First-principles data

[HSE06] monoclinic Ba₃MoO₆ in P2₁/c, monoclinic: calculated smallest valence-to-conduction band separation at the same k-point = 3.65 eV, calculated band gap in the presence of spin-orbit coupling = 3.52 eV
[r²SCAN+rVV10] Au(111) (Fm3̄m) grown on Ba₃As₂O₈(0001) (R3̄m): minimum interfacial distance = 3.17 Å, interface dipole potential step ΔV = 1.62 eV
[PET-OMat-S (machine-learned potential)] tetragonal In₅Pt (110) in I4/mcm, tetragonal, 10.5 Å thick layer: surface energy per unit area = 0.41 J m⁻²
[HSE06] tetragonal F₇Mg₂Tl₃ in I4/mmm, tetragonal: calculated band gap = 4.62 eV
[DD-RSH-CAM] MgSnN2 in I-42d, Mg on Sn's site (remark: further charges may be stable): acceptor ionization energy (0/-1) = 1.09 eV, (0/-1) defect level below the bottom of the conduction band = 1.48 eV, (-1/-2) defect level above the top of the valence band = 1.76 eV, (-1/-2) defect level below the bottom of the conduction band = 0.81 eV
[vdW-DF-cx] hcp Ru in P6₃/mmc, hexagonal, Be_Ru defect, 1 out of 36: mean density of states in a window of roughly ±0.4 eV centred on E_F = 0.842 states/eV per atom
[r²SCAN] BaSn2O3 in C2/c, (111) surface, ending in Sn over Ba, from the bulk band edges: E_vac − E_VBM = 3.91 eV
[r²SCAN] monoclinic CdMg₂O₄Zn in Cm, monoclinic, (001) biaxial strain, ε = +1%: ΔE vs. the undeformed cell = 1.243 meV atom⁻¹, avg. in-plane stress (+ = tension) = 1.540 GPa